DFT results

Ca₂LaAu₆ [P6/mmm] | DFT (r2SCAN) | energy above hull (E_hull) 19 meV/atom | energy of cohesion 3.97 eV per atom | total DOS at the Fermi energy 0.52 per eV per atom | γ_band 10.89 mJ/(mol K²) | mass density 11.08 g/cm³ | ΔE_f with SOC -0.788 eV per atom
Cs₂HoNp₃O₁₂ [R-3m] | DFT (r2SCAN) (remark: 4f levels left out) | energy above hull (E_hull) 8 meV/atom | total DOS at the Fermi energy 0.75 per eV per atom | γ_band 31.9 mJ/(mol K²) | mass density 6.55 g/cm³ | net magnetic moment excluding 4f moments 2 μB per formula unit
CaFe₂B₆ [Immm] | DFT (r2SCAN) | energy above hull (E_hull) 43 meV/atom | energy of cohesion 5.75 eV per atom | total DOS at the Fermi energy 0.17 per eV per atom | γ_band 3.69 mJ/(mol K²) | mass density 4.49 g/cm³
Zr₅Mn [P4/mmm] | DFT (r2SCAN) | energy above hull (E_hull) 76 meV/atom | energy of cohesion 5.25 eV per atom | total DOS at the Fermi energy 1.13 per eV per atom | γ_band 16.02 mJ/(mol K²) | mass density 6.46 g/cm³
Ru₃PdAl₄ [Im-3m] | PET-OMAD-S (machine-learned potential) | mean linear expansion coefficient α at 300 K 8.723 10⁻⁶/K | Gruneisen gamma at 300 K 1.838 | isobaric heat capacity at 300 K 180.00 J/(mol K) | absolute entropy at 298.15 K 198.40 J/(mol K)
CaSr₂RhO₅ [Immm] | PBEsol+DMFT | Sommerfeld coefficient γ 6.462 mJ/(mol K²)
Sc₂ZnGa [Fm-3m] | DFT (r2SCAN) | energy above hull (E_hull) 2 meV/atom | energy of cohesion 3.65 eV per atom | total DOS at the Fermi energy 0.65 per eV per atom | γ_band 6.16 mJ/(mol K²) | mass density 5.06 g/cm³
CrFe₅ [Cmmm] | DFT (r2SCAN) | energy above hull (E_hull) 68 meV/atom | energy of cohesion 4.40 eV per atom | total DOS at the Fermi energy 0.54 per eV per atom | γ_band 7.68 mJ/(mol K²) | mass density 7.79 g/cm³
NbRuCu₄ [F-43m] | DFT (r2SCAN) | energy above hull (E_hull) 74 meV/atom | energy of cohesion 4.75 eV per atom | total DOS at the Fermi energy 0.57 per eV per atom | γ_band 8.04 mJ/(mol K²) | mass density 9.83 g/cm³
Ir4Ni [I4/m] | PBEsol+DMFT | Sommerfeld coefficient γ 17.745 mJ/(mol K²)
NiSb with 5 of 10 Ni atoms replaced by Ag and 5 of 10 Sb atoms by Bi | DFT (r2SCAN) (remark: it fails the test of stability) | reaction volume change ΔV/V_0 (elements → compound) -10.50 % | heat of formation (ΔH_form) -0.0330 eV/atom | energy with respect to the most stable combination of other phases 0.0945 eV/atom
CuHg₂GaSe₄ [I-42m] | r2SCAN+rVV10 | energy above hull (E_hull) 24 meV/atom | energy of cohesion 2.81 eV per atom | total DOS at the Fermi energy 0.003 per eV per atom | γ_band 0.064 mJ/(mol K²) | mass density 7.05 g/cm³ | ΔE_f with SOC -0.389 eV per atom
Nb6RhC4 [Cmcm] | DFT (r2SCAN) | energy above hull (E_hull) 31 meV/atom | energy of cohesion 7.40 eV per atom | total DOS at the Fermi energy 0.40 per eV per atom | γ_band 10.3 mJ/(mol K²) | mass density 8.22 g/cm³
Sr₂CuAu₃As₄ [P-4m2] | DFT (r2SCAN) | energy above hull (E_hull) 97 meV/atom | energy of cohesion 3.48 eV per atom | total DOS at the Fermi energy 0.33 per eV per atom | γ_band 7.7 mJ/(mol K²) | mass density 8.77 g/cm³ | ΔE_f with SOC -0.564 eV per atom
HoFe₃Zn₂ [P6/mmm] | PBEsol+DMFT | Sommerfeld coefficient γ 104.46 mJ/(mol K²)
Co₂NiAl₄ [R3m], (11-20) facet, 4.1 Å thin film | PBEsol+DMFT | Sommerfeld coefficient γ 105.98 mJ/(mol K²)